Simulation summary

C2H9MnNO7P2 (space group Cc) was studied in r²SCAN+U+rVV10, where its modulus of the manganese nuclear quadrupole coupling e²Qq/h equals 21.2 MHz and its highest NQR transition frequency for Mn equals 5.86 MHz. tetragonal ordered Sn0.8Ge0.2Te (space group I4) (+1.12% shear deformation between [100] and [001]) was studied in r2SCAN, where its mean nearest-neighbor separation equals 2.969 Å, its shortest Ge–neighbor distance in the first coordination shell equals 2.797 Å and its distance from germanium to the furthest atom in its first coordination sphere equals 3.264 Å.